Computed values

Compound; Symmetry; Method; Result
K₅Se₂Te; I4/m, tetragonal; r²SCAN; "cell volume V (32 atoms) 1066 Å³; volume per atom 33.31 Å³"
V2Cu5Pd; P-4m2; r²SCAN; "unit cell volume (8 atoms) 99.21 Å³; volume per atom 12.40 Å³"
H₂PRb₅; P4/mmm, tetragonal; PBE+D3(BJ); "unit cell volume (8 atoms) 292.8 Å³; volume per atom 36.60 Å³"
CaAu2Te2; P-3m1; DFT-LDA; "cell volume 131.6 Å³; number of formula units Z 1"
Ti2MnPdSb2; R3m; r²SCAN; "volume of the conventional unit cell (hexagonal axes, Z = 3) 346.1 Å³; volume per atom 19.23 Å³"
BiS₃SbSe₂Sn₂; Cm, monoclinic; GGA-PBEsol; "unit cell volume (18 atoms) 471.9 Å³; volume per atom 26.22 Å³"
Sr₄CaS₅ (strontium calcium sulfide); I4/mmm, tetragonal; PET-MAD-S 1.6 (machine-learned potential); "unit cell volume 536.4 Å³; number of formula units Z 2"
NaBaV₂F₁₁ (sodium barium vanadium fluoride); I4/m, tetragonal; PBE+U; cell volume (Z = 4) 742.2 Å³
Ge₅Pb₂Si₃; C2, monoclinic; r²SCAN; "volume of the conventional unit cell 495.1 Å³; number of atoms in the cell 20"
LaRh3B2; C2/m; r²SCAN; unit cell volume (24 atoms) 347.0 Å³
Ag4Ni3Sb2O10; C2/m; r2SCAN+U; "conventional cell volume (Z = 2) 507.3 Å³; volume per atom 13.35 Å³"
Fe3Ni; Immm; r²SCAN; "conventional cell volume 92.64 Å³; number of atoms in the cell 8; volume per atom 11.58 Å³"
Sc3InSe4; Pm; r2SCAN+rVV10; cell volume (80 atoms) 1852 Å³
K₆OS₂; P3̄m1, trigonal; GGA-PBEsol; "volume of the unit cell 235.4 Å³; number of atoms in the cell 9; volume per atom 26.16 Å³"
SrMg₂ZnSn intermetallic; I4mm, tetragonal; r²SCAN; "volume of the unit cell 258.4 Å³; number of atoms in the cell 10"
LiIn₃ intermetallic; I4/mmm, tetragonal; WC; volume of the conventional unit cell (Z = 2) 179.7 Å³